Ga3AlN2P2 [Cm], +0.75% uniaxial strain along [010] by r2SCAN meta-GGA → longest center-to-vertex distance in the Ga coordination polyhedron 2.320 angstrom, average Poisson strain -0.174 %
Hf2SeTe3 [P-3m1] by r²SCAN+rVV10 → Fermi-level DOS including spin-orbit effects 0.11 per eV per atom
BaMnSrTe3 [Pnma] by HSE06 hybrid DFT → calculated min. direct gap 2.11 eV, calculated E_gap with SO coupling 1.97 eV
AsGa4P3 [P-43m], positive charge carriers (holes) by r²SCAN + spin-orbit coupling → peak thermoelectric power factor per relaxation time at 300 K for a thermopower magnitude of 100 μV/K or more 11 ×10¹⁰ W/(m K² s)
Ba2CaAu3Bi4 [P-4m2] by r²SCAN+rVV10 → reflectance at 450 nm 46 %, reflectance at 550 nm 43 %, reflectance at 633 nm 44 %, reflectance at 650 nm 44 %
AlNi4ZnZr2 [P-3m1] by r2SCAN meta-GGA → bulk modulus B 159 GPa
Mg3NiPd12 [P4/mmm] by r2SCAN meta-GGA → Ni–Pd nearest-neighbor distance 2.69 angstrom, dNN(Pd–Pd) 2.69 angstrom, Mg–Pd nearest-neighbor distance 2.76 angstrom
BeHg3S2Se2 [Cmm2] by TM → median of the energy distribution of optical transitions 3.655 eV
Pt7IrO15F [P32], (10-11) surface by r2SCAN meta-GGA → γ_surf 1.5 J/m^2
Ag3BiCd2O6 [C2/m] by DFT (PBEsol) → Debye temperature from elastic constants 227.3 K
Nb3CuAl3Si2 [P-62m] by r2SCAN meta-GGA → L* 75, a* 11, CIELAB yellow-blue coordinate b* 4, chroma C* 12
NiO8V3 [P1] by r²SCAN+U and HSE06 (remark: signs depend on the cell's orientation) → piezoelectric strain coefficient d21 3.5 pC/N, piezoelectric strain coefficient d22 1.0 pC/N, piezoelectric strain coefficient d23 -2.5 pC/N, piezoelectric strain coefficient d24 3.1 pC/N, piezoelectric strain coefficient d25 -1.8 pC/N, piezoelectric strain coefficient d26 -0.2 pC/N
CdCl6Cs2Pd [I4/mmm] by r²SCAN+rVV10 → conduction-band density-of-states effective mass 1.7 m0, effective DOS Nc (T = 300 K) 5.4e+19 per cm³, CB1–CB2 separation 3.73 eV, effective mass of a hole (m*h) 1.3 m0, valence-band density-of-states effective mass 1.5 m0, NV (300 K) 4.5e+19 per cm³
C14 Laves phase Re2Sc(10-11) surface, terminated by half a layer of Re, with ScRe beneath by r2SCAN meta-GGA → average surface stress (fxx + fyy)/2 (positive in tension) 2.7 N/m
AgCrF4 [P21/c] by r²SCAN+U → net magnetic moment μ 0.5 Bohr magnetons per atom
amorphous SiO2, Sr on Si's site, mean over sites, Fermi level at the valence band's top, against fcc Sr and Si by r2SCAN meta-GGA (remark: the same calculation in HSE06 failed its lab check; a learned potential made the glass) → defect formation enthalpy in charge state 0 5.28 eV, defect formation enthalpy in charge state -1 7.95 eV, defect formation enthalpy in charge state -2 11.09 eV
AsAuI6Na2 [R3] by r²SCAN+rVV10 → energy above the convex hull 62 meV/atom, cohesive energy 2.40 eV atom⁻¹, theoretical density 5.08 g/cm³, SOC-corrected formation energy -0.596 eV atom⁻¹
antiperovskite CCo3Zn by HSE06 hybrid DFT (remark: doubtful; without LO-TO splitting) → highest optical phonon frequency at Γ 720 1/cm
LaOsSi3 [I4mm] by PET-MAD-S 1.6 (machine-learned potential) → lowest zone-centre optic mode frequency (negative when imaginary) 102.7 1/cm
BaF6SnZn [P3] by HSE06 hybrid DFT → calculated electronic band gap 5.4 eV
Ca2MgO3 [P2/m] by r2SCAN meta-GGA → net magnetic moment μ 0.0 Bohr magnetons per atom
GeO3Zn [Amm2] by vdW-DF-cx → ΔHf -1.6 eV atom⁻¹
In3MgPt4Sr2 [P-4m2] by r2SCAN meta-GGA → ΔHf -0.8 eV atom⁻¹
ZnFe5O8 [I-4m2] by r²SCAN+U → modulus of elasticity in shear 68.7 GPa, Young's modulus 183 GPa, Poisson's ratio (μ) 0.33, theoretical density 5.16 g/cm³, bulk modulus B 181 GPa, AU 0.66
GaMn2N [C2/m] by r2SCAN meta-GGA → Mn 3d PDOS per atom integrated over occupied states 5.5, occupied Mn 3d band centre relative to EF -3.19 eV, Ga 4s PDOS per atom integrated over occupied states 1.2, occupied Ga 4s band centre relative to EF -6.64 eV, Ga 4p PDOS per atom integrated over occupied states 2.4, occupied Ga 4p band centre relative to EF -3.85 eV
Fd-3m MgRh2O4(110) deposited on P6222 CrSi2(10-10) by r²SCAN+rVV10 → shortest interatomic distance across the interface 1.62 angstrom
perovskite BaO3Sn, point defect V_{Sn} by r²SCAN with HSE06 band edges → (+/0) defect level above the top of the valence band 1.32 eV, (+/0) defect level below the bottom of the conduction band 1.20 eV, (0/3-) defect level above the top of the valence band 1.49 eV, (0/3-) defect level below the bottom of the conduction band 1.02 eV
NiS5Ta2 [Cmcm], electron transport by r²SCAN + spin-orbit coupling (remark: The undoped crystal's own electrons and holes change the coefficient by 10 μV/K or more up to 10²⁰ per cm³ at 300 K, up to 10²⁰ at 600 K and up to 10²¹ at 900 K, and the second set's often at heavier doping and lower temperature too. Those values hang on the gap, and on giving electrons and holes the same relaxation time. r2SCAN usually makes a gap too narrow. HSE06 gives these bands a gap of 0.46 eV) → Seebeck coefficient (1e+18 cm⁻³ doping, 900 K) -31 μV/K, Seebeck coefficient (1e+19 cm⁻³ doping, 900 K) -32 μV/K, Seebeck coefficient (1e+20 cm⁻³ doping, 900 K) -47 μV/K, Seebeck coefficient (1e+21 cm⁻³ doping, 900 K) -98 μV/K
NpS8Tl3Y3 [R-3m] by r²SCAN+rVV10 → net magnetic moment μ 0.0 Bohr magnetons per atom
Pt4Sr3Zn7 [C2/m] by r2SCAN meta-GGA → hyperbolic bandwidth 0.00 eV, mean ε2 over 800–2500 nm (interband only, no Drude term) 44
V4WZr [F-43m] by r2SCAN meta-GGA (remark: without LO-TO splitting) → highest optical phonon frequency at Γ 337 1/cm
O6Pb2Ti [P-31m] by WC → electron effective mass 0.17 m0